Calculations on La2O2Se [#164] (partner: Ag(001), face: (1 1 0)) with r2SCAN+rVV10 yield a work of adhesion to Ag(001) (r2SCAN+rVV10) of 0.91 J/m².